DFT results

## thallium in ruthenium
DFT (r2SCAN) results
concentration coefficient of the stacking fault energy (SFE): -49.350 mJ/m² per at.%
stacking fault energy (SFE) of the pure host: 702.062 mJ/m²
ΔV per solute atom: 7.403 Å3